Computed values

Compound  Symmetry  Method  Result
rhombohedral NdAl3(BO3)4 (neodymium aluminium borate)  #155  DFT-r2SCAN  highest phonon frequency 1472 cm-1; highest longitudinal phonon frequency at gamma 1472 cm-1; mean phonon frequency 580 cm-1; Debye temperature of the mean phonon frequency 1113 K; widest phonon gap 171 cm-1; zero point energy 107.9 meV/atom
hexagonal GaN(11-20)/TiO$_{2}$(101) (I4$_{1}$/amd) junction, lattice match 2  -  r2SCAN+rVV10  work of separation 0.875 J/m²; shortest distance across 1.92 Å; interface dipole 0.187 eV